| crystal | space group | method | result |
|---|---|---|---|
| Al<sub>4</sub>P<sub>3</sub>As | No. 38 | PBEsol | cell volume (16 atoms) 336.9 Å³; volume per atom 21.06 Å³ |
| PdPtSi | P4/nmm | MS-B86bl | unit cell volume 91.51 Å³; number of formula units Z 2; volume per atom 15.25 Å³ |
| BaHfP<sub>2</sub> | No. 166 | r2SCAN | conventional cell volume (hexagonal axes, 12 atoms) 294.9 Å³; volume per atom 24.58 Å³ |
| Cu2AlGaO4 | P-6m2 | PBEsol | volume of the conventional unit cell 166.4 Å³; number of formula units Z 2 |
| Li<sub>3</sub>PO<sub>2</sub>F<sub>4</sub> | No. 121 | HSE06 | unit cell volume 496.8 Å³; number of formula units Z 4; volume per atom 12.42 Å³ |
| Ge3SiS8 | P1 | optB86b-vdW | cell volume V 581.5 Å³; number of formula units Z 2; volume per atom 24.23 Å³ |
| W<sub>3</sub>MoS<sub>2</sub>Se<sub>6</sub> | No. 156 | LDA | unit cell volume 225.9 Å³; number of formula units Z 1 |
| Ag5Au3Sn | Imm2 | PET-OMAD-S (machine-learned potential) | volume of the unit cell (Z = 2) 312.5 Å³ |
| CsLuF<sub>4</sub> | No. 166 | PBE | unit cell volume (hexagonal axes) 332.4 Å³; number of atoms in the cell 18 |
| Zr5Hg4 | P63/mcm | r2SCAN | unit cell volume (Z = 2) 392.0 Å³; volume per atom 21.78 Å³ |
| HfNbSnC | No. 164 | MS-PBEl | conventional cell volume 131.6 Å³; number of formula units Z 2; volume per atom 16.45 Å³ |
| Pb<sub>4</sub>O<sub>2</sub>TeSe | No. 38 | SG4 | conventional cell volume (Z = 2) 404.6 Å³ |
| Cs<sub>3</sub>K<sub>3</sub>H<sub>4</sub>F<sub>2</sub> | No. 5 | PET-MAD-S 1.6 (machine-learned potential) | unit cell volume (24 atoms) 617.6 Å³ |
| thallium bismuth selenide (TlBiSe<sub>2</sub>) | No. 227 | r²SCAN+rVV10 | cell volume 1869 Å³; number of formula units Z 16 |
| CoCu<sub>2</sub>Ni | No. 12 | MACE-MPA-0 (machine-learned potential) | volume of the unit cell 90.90 Å³; number of atoms in the cell 8 |
| Na<sub>3</sub>ClBr<sub>2</sub> | No. 164 | HSE06 | cell volume V (Z = 1) 152.5 Å³ |
| Fr<sub>3</sub>ScF<sub>6</sub> | No. 87 | PBEsol | volume of the unit cell (Z = 2) 451.6 Å³ |
| Ca<sub>2</sub>V<sub>3</sub>O<sub>5</sub> | No. 84 | r2SCAN | unit cell volume (Z = 2) 225.6 Å³; volume per atom 11.28 Å³ |
| Heusler MnRu<sub>2</sub>Sb | - | SevenNet-0 (machine-learned potential) | unit cell volume (Z = 4) 244.4 Å³ |
| Cd<sub>2</sub>GaF<sub>7</sub> | No. 62 | r2SCAN | cell volume V 518.4 Å³; number of formula units Z 4 |
| Nd3Mg | Pm-3m | PBE | unit cell volume (Z = 1) 128.4 Å³ |
| Mg<sub>2</sub>SiGeO<sub>6</sub> | No. 146 | rigid-ion Morse (force field) | unit cell volume (hexagonal axes) 287.4 Å³; number of atoms in the cell 30 |
| h-boron nitride | No. 194 | LDA | cell volume V 35.13 Å³; number of formula units Z 2 |
| ZnNiMnF6 | P42nm | r²SCAN+U | volume of the unit cell 214.9 Å³; number of atoms in the cell 18 |